DFT results

With DFT-r2SCAN, we obtain for Ta2NiS5 (Cmcm) a unit cell volume (Z = 4) of 663.7 Å³ and a volume per atom of 20.74 Å³. Calculations on Mg$_{4}$Cl$_{5}$F$_{3}$ (P$\bar{4}$3m) with DFT-PBEsol yield a volume of the conventional unit cell (12 atoms) of 201.7 Å³. With DFT-r2SCAN, we obtain for Li2AgIrF8 (Cmmm) a unit cell volume (Z = 2) of 290.2 Å³. Calculations on ScTi$_{2}$Co$_{3}$ (P4/mmm) with r2SCAN+rVV10 yield a conventional cell volume (Z = 1) of 83.52 Å³.